Computed values

Task: estimate the DFT-PBE result for Ca3BiPO7 (No. 107).
Answer: cell volume 353.1 Å³ and number of atoms in the cell 24

Q: What does DFT (r2SCAN) give for CaScPd2As2 (No. 164)?
A: The cell volume is 115.1 Å³ and the number of atoms in the cell is 6.

Q: What does DFT-PBEsol give for CdZnO2 (No. 1)?
A: The cell volume is 109.8 Å³ and the number of formula units Z is 2.

Task: estimate the DFT-PBEsol result for LaPt4 (I4/mmm).
Answer: cell volume (Z = 2) 186.3 Å³ and volume per atom 18.63 Å³

Task: estimate the DFT (r2SCAN) result for zinc-blende ZnS.
Answer: cell volume 156.7 Å³ and number of atoms in the cell 8

Task: estimate the DFT-PBEsol result for TiRh3 (No. 194).
Answer: cell volume 110.0 Å³, number of atoms in the cell 8 and volume per atom 13.75 Å³

Task: estimate the DFT-PBEsol result for CoSi2 (No. 139).
Answer: cell volume (Z = 2) 70.65 Å³

Task: estimate the DFT (r2SCAN) result for Sn2GePb (No. 187).
Answer: cell volume 268.2 Å³, number of formula units Z 2 and volume per atom 33.52 Å³

Q: What does optB88-vdW give for ordered TiPtS1.5Se2.5 (No. 6)?
A: The cell volume is 258.9 Å³, the number of atoms in the cell is 12 and the volume per atom is 21.57 Å³.

Q: What does MACE-MPA-0 (machine-learned potential) give for Mg5Ga2 (No. 15)?
A: The cell volume (28 atoms) is 580.5 Å³ and the volume per atom is 20.73 Å³.

Task: estimate the DFT-PBEsol result for Sr2PdPtBi2 (No. 7).
Answer: cell volume (Z = 2) 334.9 Å³

Task: estimate the SevenNet-l3i5 (machine-learned potential) result for BaSr3Zr4O12 (No. 6).
Answer: cell volume 292.3 Å³, number of formula units Z 1 and volume per atom 14.61 Å³

Q: What does r2SCAN+rVV10 give for AuBr3 (No. 14)?
A: The cell volume (Z = 4) is 481.9 Å³.

Task: estimate the r2SCAN+SOC result for Ta3Te (No. 223).
Answer: cell volume (Z = 2) 146.4 Å³

Task: estimate the r2SCAN+U result for Sr3V5O12 (I41/acd).
Answer: cell volume (160 atoms) 2061 Å³ and volume per atom 12.88 Å³

Q: What does r2SCAN+rVV10 give for SrAg2GeS4 (No. 23)?
A: The cell volume is 354.1 Å³ and the number of atoms in the cell is 16.

Q: What does DFT (r2SCAN) give for MgZrRuRh (F-43m)?
A: The cell volume is 256.8 Å³ and the number of formula units Z is 4.

Task: estimate the DFT-PBEsol result for ZrGeSi (No. 15).
Answer: cell volume (Z = 4) 203.0 Å³

Task: estimate the r2SCAN+U result for ScMo(BO3)2 (No. 148).
Answer: cell volume (hexagonal axes, 30 atoms) 303.0 Å³

Q: What does r2SCAN+rVV10 give for Ba2CdSbP (No. 11)?
A: The cell volume is 354.3 Å³ and the number of formula units Z is 2.

Q: What does DFT (r2SCAN) give for Sc5ZnIn4 (P4/mmm)?
A: The cell volume is 215.5 Å³ and the number of atoms in the cell is 10.

Task: estimate the SCAN result for Cs2HgSn3S8 (P212121).
Answer: cell volume 1765 Å³ and number of formula units Z 4

Q: What does r2SCAN+rVV10 give for PbBi3 (No. 229)?
A: The cell volume is 268.2 Å³, the number of formula units Z is 2 and the volume per atom is 33.53 Å³.

Q: What does DFT (r2SCAN) give for Ca2CuO2Cl2 (I4/mmm)?
A: The cell volume (14 atoms) is 225.3 Å³.